Crystal  Space group  Theory  Result
Ge2Nb2O7  C2/m  MACE-MPA-0 (machine-learned potential)  unit cell volume 355.7 Å³; number of formula units Z 2
Mn  Fm-3m  PET-OMat-S (machine-learned potential)  unit cell volume (4 atoms) 44.70 Å³; volume per atom 11.18 Å³